| Compound | Space group | Theory | Cell volume V [Å³] | Number of formula units Z |
|---|---|---|---|---|
| titanium tantalum silicide (TiTa3Si2) | Fmm2, #42 | r2SCAN | 380.2 | 4 |